First-principles data

At the DFT-r2SCAN level, AuO$_6$Sb$_2$ in P2$_1$/c, No. 14 shows a states at Fermi level with spin-orbit coupling of 0.11 per eV per atom.
At the DFT-r2SCAN level, Au$_2$In$_3$La in C2/m, No. 12 shows a states at Fermi level with spin-orbit coupling of 0.30 per eV per atom.
According to DFT-r2SCAN, Hf$_2$Ni$_3$P$_3$ in Pnma, No. 62 has a states at Fermi level with spin-orbit coupling of 0.43 per eV per atom and a cohesive energy with spin-orbit coupling of 5.55 eV/atom.
According to DFT-r2SCAN, CMg$_2$SbSc in P4/mmm, No. 123 has a states at Fermi level with spin-orbit coupling of 0.10 per eV per atom.
According to DFT-r2SCAN, HfN$_4$Ti$_3$ in Cmmm, No. 65 has a states at Fermi level with spin-orbit coupling of 0.41 per eV per atom and a cohesive energy with spin-orbit coupling of 6.79 eV/atom.
According to DFT-r2SCAN, Pt$_2$Sc$_3$Y in Pmc2$_1$, No. 26 has a states at Fermi level with spin-orbit coupling of 0.93 per eV per atom and a cohesive energy with spin-orbit coupling of 5.44 eV/atom.
At the r2SCAN+rVV10 level, BaBiPd$_2$Sb in P2$_1$/m, No. 11 shows a states at Fermi level with spin-orbit coupling of 0.48 per eV per atom.
At the DFT-r2SCAN level, Bi$_2$Mg$_6$Pt in P-62m, No. 189 shows a states at Fermi level with spin-orbit coupling of 0.46 per eV per atom.
At the DFT-r2SCAN level, Hf$_2$MgSc$_3$ in P4/mmm, No. 123 shows a states at Fermi level with spin-orbit coupling of 0.99 per eV per atom and a cohesive energy with spin-orbit coupling of 4.28 eV/atom.
At the DFT-r2SCAN level, BC$_2$Ta$_4$ in Cmcm, No. 63 shows a states at Fermi level with spin-orbit coupling of 0.33 per eV per atom and a cohesive energy with spin-orbit coupling of 8.05 eV/atom.
At the DFT-r2SCAN level, Ca2YPt in P4mm shows a states at Fermi level with spin-orbit coupling of 0.63 per eV per atom and a cohesive energy with spin-orbit coupling of 3.93 eV/atom.
According to r2SCAN+rVV10, Bi$_3$PtSr in Pmn2$_1$, No. 31 has a states at Fermi level with spin-orbit coupling of 0.45 per eV per atom.
At the r2SCAN+rVV10 level, NaCl-type HoTe shows a states at Fermi level with spin-orbit coupling of 0.53 per eV per atom.
According to DFT-r2SCAN, L12 Pt$_3$Sn in Pm-3m, No. 221 has a states at Fermi level with spin-orbit coupling of 0.37 per eV per atom.
According to DFT-r2SCAN, Ac$_2$AgIn$_3$ in Cm, No. 8 has a states at Fermi level with spin-orbit coupling of 0.52 per eV per atom.
According to DFT-r2SCAN, Ir$_2$La$_3$Pd$_2$Si$_4$ in Immm, No. 71 has a states at Fermi level with spin-orbit coupling of 0.61 per eV per atom.
At the DFT-r2SCAN level, Ta$_3$W in P2/m, No. 10 shows a states at Fermi level with spin-orbit coupling of 0.99 per eV per atom and a cohesive energy with spin-orbit coupling of 7.57 eV/atom.
At the DFT-r2SCAN level, Sr3Rh4Sb4 in Immm shows a states at Fermi level with spin-orbit coupling of 0.58 per eV per atom.
According to DFT-r2SCAN, FeTe$_4$V$_2$ in C2/m, No. 12 has a states at Fermi level with spin-orbit coupling of 0.30 per eV per atom.
At the DFT-r2SCAN level, Ag$_3$Al$_4$La$_2$Sn in P-4m2, No. 115 shows a states at Fermi level with spin-orbit coupling of 0.37 per eV per atom.
At the DFT-r2SCAN level, Au$_2$Ca$_8$Ga in Cm, No. 8 shows a states at Fermi level with spin-orbit coupling of 0.57 per eV per atom.
At the DFT-r2SCAN level, C$_4$Ta$_3$Zr in I4/mmm, No. 139 shows a states at Fermi level with spin-orbit coupling of 0.30 per eV per atom and a cohesive energy with spin-orbit coupling of 8.09 eV/atom.
At the DFT-r2SCAN level, HfN$_4$Sr$_2$U in P2/m, No. 10 shows a states at Fermi level with spin-orbit coupling of 0.47 per eV per atom.
According to DFT-r2SCAN, Ce2AuSi3 in P-6m2, no. 187 has a states at Fermi level with spin-orbit coupling of 1.06 per eV per atom.
At the DFT-r2SCAN level, LaHfGe3 in P63/mmc shows a states at Fermi level with spin-orbit coupling of 0.24 per eV per atom.
At the r2SCAN+rVV10 level, Bi$_2$La$_4$N$_2$Se in C2/m, No. 12 shows a states at Fermi level with spin-orbit coupling of 0.24 per eV per atom.
At the DFT-r2SCAN level, AuIn$_2$ in P2$_1$/m, No. 11 shows a states at Fermi level with spin-orbit coupling of 0.38 per eV per atom.
According to r2SCAN+rVV10, PdSb$_3$Se$_6$ in P2$_1$/m, No. 11 has a states at Fermi level with spin-orbit coupling of 0.23 per eV per atom.
At the DFT-r2SCAN level, TaNi9Ge2 in P4/mmm shows a states at Fermi level with spin-orbit coupling of 0.31 per eV per atom.
At the DFT-r2SCAN level, Ca2MgAu9Zn2 in C222 shows a states at Fermi level with spin-orbit coupling of 0.27 per eV per atom.
At the DFT-r2SCAN level, SrAu6Bi2 in Immm shows a states at Fermi level with spin-orbit coupling of 0.39 per eV per atom.
According to DFT-r2SCAN, Ni$_5$PtSn$_2$ in I4/mmm, No. 139 has a states at Fermi level with spin-orbit coupling of 0.46 per eV per atom.